First-principles data

1. Ba2ZnS3 in Pnma, +0.8% biaxial strain in the (001) plane: PET-OMat-S+D3(BJ) (machine-learned potential) energy relative to the unstrained cell 0.840 meV/atom, mean in-plane stress, positive in tension 0.627 GPa
2. SiO2 in Pmmn: r²SCAN energy above hull 20 meV/atom, cohesive energy 6.45 eV/atom, density 1.84 g/cm³ [expt.: SiO2 (hexagonal): density 2650 kg/m³ (298 K); SiO2 (phase not stated): cohesive energy 1864.9 kJ/mol (standard enthalpy of atomization)]
3. SrBa2As4 in Fdd2, O substituting for As (OAs), site 16b at 0.09 0.33 1.0, in the growth that favours it most: r2SCAN+rVV10 with HSE06 band edges (remark: further charges may be stable) formation energy with Fermi level in mid gap 1.88 eV
4. TiZrN in Pmmn: r²SCAN highest mode slope 4.9 cm-1/GPa, highest mode Gruneisen parameter 1.23, least Gruneisen parameter of modes from 50 cm-1 0.48, bulk modulus 157 GPa
5. HgSbP in P3m1: PET-OMAD-S (machine-learned potential) elastic constant C44 18.95 GPa, Poisson's ratio (Hill average) 0.351, longitudinal speed of sound in a polycrystal 2.715 km/s, transverse speed of sound in a polycrystal 1.302 km/s, elastic Debye temperature 152.9 K
6. Sc4MgAg5 in P4/mmm: r²SCAN formation energy -0.25 eV/atom
7. jeppeite (K2Ti6O13) in C2/m: r²SCAN strongest infrared line 423 cm-1, strongest infrared line's intensity 7227 km/mol, total infrared intensity 37525 km/mol, highest polar longitudinal frequency 955 cm-1
8. Na4UO2(CO3)3 in Cc: r²SCAN energy above hull 0.0 meV/atom, cohesive energy 5.53 eV/atom, density 3.78 g/cm³, formation energy with spin-orbit coupling -2.172 eV/atom [expt.: Na4UO2(CO3)3 (čejkaite): density 3.766 g/cm³ (X-ray density)]
9. VCuO3 in Im-3, -3% biaxial strain in the (001) plane, other dimensions held: SevenNet-l3i5 (machine-learned potential) energy relative to the unstrained cell 26.41 meV/atom, mean in-plane stress, positive in tension -15.85 GPa
10. SrCoF4 in Ama2: r2SCAN+U mean Bader basin volume (Sr) 18.0 Å³, mean Bader basin volume (Co) 8.9 Å³, mean Bader basin volume (F) 14.6 Å³
11. CuAg2AsO4 in P1: r2SCAN + SOC (remark: The undoped crystal's own electrons and holes change the coefficient by 10 μV/K or more up to 10¹⁸ per cm³ at 300 K, up to 10²⁰ at 600 K and up to 10²¹ at 900 K, and the second set's often at heavier doping and lower temperature too. Those values, of which some even have their sign reversed, hang on the gap, and on giving electrons and holes the same relaxation time. r2SCAN usually makes a gap too narrow. HSE06 gives these bands a gap of 1.07 eV) undoped Seebeck coefficient with scattering by density of states (300 K) -558 μV/K, undoped Seebeck coefficient with scattering by density of states (600 K) -335 μV/K, undoped Seebeck coefficient with scattering by density of states (900 K) -256 μV/K
12. barium zinc niobate in P-3m1: r²SCAN energy above hull 0.0 meV/atom, cohesive energy 6.08 eV/atom, density 6.50 g/cm³ [expt.: density 6.511 g/cm³ (1:2 ordered hexagonal perovskite, theoretical density from lattice parameters)]
13. ZnNi6Sb in P-6m2: r²SCAN bulk modulus 188 GPa
14. Nb2Hf3B6 in Cmmm: r²SCAN reflectance (450 nm) 43 %, reflectance (550 nm) 50 %, reflectance (633 nm) 49 %, reflectance (650 nm) 49 %
15. Mo2WTa in Fm-3m: r²SCAN formation energy -0.14 eV/atom
16. SnFeBa2O6 in P4/mmm: r2SCAN+U site moments (Fe) 3.56 μB
17. Zn5Pd2Y in Immm: r²SCAN states at the Fermi level per eV per atom of its element (Y 4d) 0.77, states at the Fermi level per eV per atom of its element (Pd 4d) 0.15, states at the Fermi level per eV per atom of its element (Zn 3d) 0.007
18. Cd4TeSe3 in R3m: r2SCAN + SOC valence spin splitting 0.00 meV, conduction spin splitting 0.00 meV, conduction spin splitting coefficient α 0.13 eV Å
19. Ga2AgY3 in P-3m1: r²SCAN states at the Fermi level per eV per atom of its element (Y 4d) 0.79, states at the Fermi level per eV per atom of its element (Ag 4d) 0.089, states at the Fermi level per eV per atom of its element (Ga 4s) 0.029, states at the Fermi level per eV per atom of its element (Ga 4p) 0.27
20. Ga7RhCa2 in P-4m2: r²SCAN reflectance (450 nm) 61 %, reflectance (550 nm) 58 %, reflectance (633 nm) 61 %, reflectance (650 nm) 60 %
21. AuPdYLa in F-43m: r²SCAN calculated band gap with spin-orbit coupling 0.00 eV
22. W3Ta in Immm: PBEsol + SOC plasma energy 6.4 eV, root mean square Fermi speed 0.81 ×10⁶ m/s, states of both spins at Fermi level 0.39 per eV per atom, electron phonon coupling lambda 0.17, transport electron phonon coupling 0.17, phonon energy below which half of the transport coupling lies 20 meV
23. SnCdCu2Te3S in Cm: HSE06 + SOC undoped conductivity over relaxation time (300 K) 6.3e-06 ×10¹⁸ per Ω m s, undoped conductivity over relaxation time (600 K) 0.0082 ×10¹⁸ per Ω m s, undoped conductivity over relaxation time (900 K) 0.12 ×10¹⁸ per Ω m s
24. CuAgHf2 in P4mm, (110) facet, 14.1 Å film: PBEsol surface energy 1.88 J/m2